DFT results

CaCoNiGe2 (space group I-4m2); r2SCAN meta-GGA; energy above the hull (EAH) 0.0 meV per atom; atomization energy per atom 4.33 eV per atom; density of states at the Fermi level 0.38 per eV per atom; γ_bare 4.50 mJ/(mol K²); crystallographic density D_x 6.15 g/cm³
amorphous Si67La19Ti14 oxide; r2SCAN+rVV10 (remark: a learned potential made the glass); vibrational entropy S_vib at 300 K 2.02 k_B per atom; zero-point vibrational energy 91.5 meV per atom